[r²SCAN] LiCu2AsSe4 in I-42m: distance to the convex hull = 11 meV atom⁻¹, cohesion energy = 3.20 eV per atom, calculated density = 4.91 g/cm³
[HSE06+BSE] β-cristobalite SiO2 in I-42d, +2.25% shear strain between [100] and [001]: lowest direct exciton binding energy = 1.327 eV, refractive index n at 589 nm with electron-hole interaction = 1.521; vs measured: unstrained SiO2 (amorphous): refractive index = 1.45 (infrared); unstrained SiO2 (α-quartz, P3121): exciton binding energy = 0.6 eV (single crystal, approximate, absorption edge minus first exciton peak)
[r²SCAN] (110)-oriented Mn6AlSi surface in P4/mmm: surface energy = 2.07 J m⁻²
[r²SCAN] HfZrZn4 in F-43m, neutral vacant Zr site, 24-site supercell, all Δμ = 0 relative to the elemental phases: formation energy = 1.74 eV
[r²SCAN] ScIr2Ga in P4/mmm: real part of the dielectric function at 633 nm = 7.1, imaginary relative permittivity (2nk) at 633 nm = 22
[r²SCAN] Sr3NiCu2 in P-3m1: atomic volume = 30.4 Å³ per atom
[r²SCAN with HSE06 band edges] Be2TeSe in I-42d, native Se interstitial, at the chemical potential limit most favorable to the defect: formation energy in the +2 charge state with the Fermi level at the valence band maximum = 3.42 eV, formation energy in the +1 charge state with the Fermi level at the valence band maximum = 3.87 eV, formation energy in the 0 charge state with the Fermi level at the valence band maximum = 3.84 eV, formation energy in the -1 charge state with the Fermi level at the valence band maximum = 6.77 eV, formation energy in the -2 charge state with the Fermi level at the valence band maximum = 9.48 eV
[optB88-vdW] TlCl in Pm-3m: C33 = 46.6 GPa, C44 = 9.9 GPa, C66 = 9.9 GPa; vs measured: C44 = 7.84 GPa (cubic, single crystal, 298 K)
[r²SCAN] (100)-oriented NbCoIrZn surface in F-43m, outermost layer half a plane of CoIr, subsurface NbZn: surface energy = 2.82 J m⁻²
[r²SCAN with HSE06 band edges] thoreaulite (SnTa2O6), Ti incorporated on the Ta sublattice (remark: further charges may be stable): number of unpaired spins in charge state -1 = 0.00, number of unpaired spins in charge state -2 = 1
[r²SCAN] Pd2P2O7 in C2/c: √⟨u²⟩ per Cartesian component for Pd at 0 K = 0.035 Å, √⟨u²⟩ per Cartesian component for P at 0 K = 0.041 Å, √⟨u²⟩ per Cartesian component for O at 0 K = 0.058 Å
[HSE06] MoO3 in Pna21, vacant O site, at (0.2, 0.29, 0.46), Wyckoff 4a (remark: further charges may be stable): (+2/+1) double donor level above the valence band = 2.63 eV, (+2/+1) double donor level below the conduction band = 0.45 eV
[r²SCAN] Ti8GeSi7 in P-1, dilute B incorporated on the Si sublattice (remark: with a chemical potential of -0.27 eV for the replaced atom): solution enthalpy referenced to the pure solute element = 0.25 eV
[r²SCAN+rVV10] Rb2LiLaBr6 in P21/c: formation enthalpy = -2.06 eV per atom
[r²SCAN+rVV10] BaSiAs2 in I-42d: Vzz(As) = 15.0 ×10²¹ V/m², EFG asymmetry parameter η at the As site = 0.71, absolute value of the nuclear quadrupole coupling constant of arsenic = 113 MHz, As NQR frequency ν_NQR (highest line) = 60.9 MHz
[r²SCAN] a-HfSiO4 with a CoPt metal gate (remark: a learned potential made the glass): Φm of the separated electrode = 4.811 eV, unrelaxed work of adhesion = 0.898 J m⁻²
[r²SCAN+rVV10] CsVSeS2 in P-1: sulfur 3p occupation number per atom = 4.6, barycentre of the filled part of the S 3p band referenced to the valence band edge Ev = -3.16 eV
[r²SCAN] SbO2F in C2/c: high-frequency relative permittivity = 3.64, ionic contribution to the dielectric constant = 7.06, refractive index n = 1.91, birefringence = 0.277, reflectance R (hν < Eg) = 0.097, αel = 5.62 Å³ per formula unit
[r²SCAN] UReC2 in Pnma: DOS at EF with SOC = 0.46 per eV per atom
[r²SCAN] Sc2ZrNi3 in Cmmm: elastic stiffness constant C11 = 188 GPa, elastic stiffness constant C12 = 97.6 GPa, elastic stiffness constant C13 = 94.9 GPa, elastic stiffness constant C22 = 165 GPa, elastic stiffness constant C23 = 86.6 GPa, elastic stiffness constant C33 = 185 GPa
[r²SCAN] Mg4RhNi in I422: lattice parameter a = 6.170 Å, c-axis lattice parameter = 5.543 Å, calculated density = 4.073 g/cm³, mean nearest-neighbour distance = 2.652 Å, shortest nearest-neighbor distance = 2.652 Å
[r²SCAN+U+rVV10] RbPbFeBr5 in C2/c: net magnetic moment μ = 0.00 μB/atom
[r²SCAN] CaBiO2Cl in P21/m, temperature: 300 K: median heat-carrier speed in the most thermally conductive direction = 1.8 km/s, median phonon lifetime (heat-carrying modes, κ_max direction) = 6.4 ps
[r²SCAN] BaSn2O3 in Cmcm: distance to the convex hull = 88 meV atom⁻¹, cohesion energy = 4.81 eV per atom, calculated density = 5.62 g/cm³, ΔEf with SOC = -1.958 eV per atom
[r²SCAN] Mn3Pt4Au in Pmmm: compression modulus = 187 GPa
[r²SCAN with HSE06 band edges] zinc-blende AlAs in F-43m, O on As's site: number of unpaired spins in charge state +1 = 0.00, number of unpaired spins in charge state 0 = 1, number of unpaired spins in charge state -1 = 0.00
[r²SCAN] RbCrO3Cl in P21/c: dimensionless Fröhlich coupling strength for electrons = 15.6, hole Fröhlich coupling constant = 18.0, effective longitudinal optical phonon frequency = 20 meV
[r²SCAN+rVV10 shifted to the HSE06 gap] Rb2TlNbCl6 in I4/m: calculated E_onset − Eg = 1.64 eV, energy at which direct absorption first reaches 10 per micrometre = 4.07 eV, direct contribution to the absorption coefficient at 589 nm = 0.0078 per μm, ideal solar cell efficiency for a 0.5 μm thick absorber with direct absorption only = 6.2 %
[r²SCAN] FeCo4 in C2/m: volume dependence of the magnetic moment, ∂ln m/∂ln V = 0.43, bulk modulus B = 202 GPa
[r²SCAN] Cd5Sn3Se8 in R-3m, (0001) in-plane biaxial strain of +1.5%: lowest q = 0 optical phonon frequency ν_opt (minus sign if imaginary) = 38.31 cm⁻¹
[PBEsol] URuAl5 in P4/mmm (remark: not the ground state): shear sound speed (polycrystalline) = 3.479 km/s, elastic Debye temperature θD = 440.1 K
[r²SCAN] CaCoRuAs2 in I-4m2: Vzz(Ca) = -1.09 ×10²¹ V/m², EFG asymmetry parameter η at the Ca site = 0.00, absolute value of the nuclear quadrupole coupling constant of calcium = 1.08 MHz, Ca NQR frequency ν_NQR (highest line) = 0.231 MHz, Vzz(Co) = -1.09 ×10²¹ V/m², EFG asymmetry parameter η at the Co site = 0.00